Calculated properties

Crystal	Space group	Theory	Magnetic moment per formula unit [μB]
YNi2Zn intermetallic	Fm-3m	DFT-r2SCAN	0.00